Calculated properties

crystal & space group & functional & density of states at the Fermi level [per eV per atom] \\
\hline
PtAg3Cl2F6 & C2/m, No. 12 & r²SCAN & 0.48 \\
La$_2$MgAs$_2$ & No. 127 & r2SCAN+rVV10 & 0.12 \\
MnPd5Sb & P4/mmm & r²SCAN & 0.26 \\
Mg$_4$PdAg$_2$In & No. 166 & r²SCAN & 0.28 \\
YMgAgAl & F-43m & r²SCAN & 0.33 \\
BaPdSi & No. 14 & r²SCAN & 0.37 \\
Zn$_2$GaAl$_6$ & No. 12 & r²SCAN & 0.36 \\
Zr$_3$Zn$_5$ & No. 38 & r²SCAN & 0.49 \\
Mg$_4$Pd$_{15}$Bi & No. 123 & r²SCAN & 0.77 \\
La$_5$Sc$_4$Ag$_4$ & No. 87 & r²SCAN & 0.81 \\
La$_3$Pd$_4$Si$_4$ & No. 71 & r²SCAN & 0.68 \\
Sr$_4$PtAg$_3$ & No. 25 & r²SCAN & 0.49 \\
Sr$_8$Pd$_3$In$_4$N$_5$ & No. 71 & r²SCAN & 0.43 \\
BaIn$_2$SnBi$_2$ & No. 26 & r2SCAN+rVV10 & 0.39 \\
Nd$_2$Zn$_5$Sn & No. 63 & r²SCAN & 0.40 \\
Sr$_2$IrIn$_3$ & No. 194 & r²SCAN & 0.45 \\
Y5Mg13Zn5 & Cmcm & r²SCAN & 0.47 \\
Ba$_4$SrIn$_5$Sn & No. 187 & r²SCAN & 0.31 \\
La3RhAu & Cmcm & r²SCAN & 0.86 \\
Ca$_5$V$_3$O$_{12}$(O$_2$) & No. 176 & r²SCAN & 0.050 \\
Sr3Zn2 & Immm & r²SCAN & 0.93 \\
SrMnAl$_{11}$ & No. 12 & r²SCAN & 0.39 \\
Sr$_5$AgGa$_2$ & No. 140 & r²SCAN & 0.67 \\
Mg6Pd3Ga & Cmc21 & r²SCAN & 0.29 \\
Dy$_5$Tl$_3$ & No. 140 & r²SCAN & 0.54 \\
RhGaSn$_3$ & No. 12 & r²SCAN & 0.34 \\
Fe$_3$Ir & No. 166 & r²SCAN & 0.39 \\
NbNiCuZn & No. 99 & r²SCAN & 0.63 \\
YVPd$_6$ & No. 123 & r²SCAN & 0.43 \\
La6SbAs3S2 & C2/m & r2SCAN+rVV10 & 0.32 \\
TiCr$_3$Ga$_2$C$_2$ & No. 156 & r²SCAN & 0.33 \\
ZrRuSn & No. 189 & r²SCAN & 0.36 \\